Simulation summary

With DFT-r2SCAN, we obtain for monoclinic LiV$_{2}$O$_{5}$ [Pm, no. 6] a theoretical lowest direct bandgap of 0.55 eV. With DFT-HSE06, we obtain for trigonal AlHTe [P3m1, no. 156] a theoretical lowest direct bandgap of 3.89 eV and a density of 3.01 g cm⁻³. With DFT-HSE06, we obtain for orthorhombic Na$_{2}$FeSiS$_{4}$ [I222, no. 23] a theoretical lowest direct bandgap of 3.26 eV. With r²SCAN+U, we obtain for Pb4Fe3O8Br [P4/mmm] a theoretical lowest direct bandgap of 2.18 eV. With DFT-HSE06, we obtain for Mg2AlF7 [Cm] a theoretical lowest direct bandgap of 8.61 eV, a density of 2.96 g cm⁻³ and an energy above the lowest-energy combination of other phases of 93 meV atom⁻¹. Calculations on TcSb2O5 [C2/m] with DFT-r2SCAN yield a theoretical lowest direct bandgap of 1.62 eV. Calculations on monoclinic KNaFeO(PO$_{4}$) [P2$_{1}$/m, no. 11] with DFT-HSE06 yield a theoretical lowest direct bandgap of 4.45 eV and a density of 2.60 g cm⁻³. With r²SCAN+rVV10, we obtain for orthorhombic VN$_{2}$Br$_{2}$ [Immm, no. 71] a theoretical lowest direct bandgap of 1.24 eV.